DFT results

crystal & space group & case & method & average Mössbauer isomer shift (IS) referenced to ruthenium metal [mm/s] \\
\hline
Ru6VNb5 & #71 & 99Ru Mössbauer spectrum & r2SCAN & 0.05 \\